Computed values

When tetragonal CaAgAsS4 (I-4) (I-4 configuration, 78% heteroatomic pairs) is calculated with PBEsol (remark: doubtful: the cells may differ in a second way, such as a distortion that only some of them made, so their differences needn't come from the stated change), the energy relative to the I-4 order with 100% unlike pairs is -14.07 meV/atom.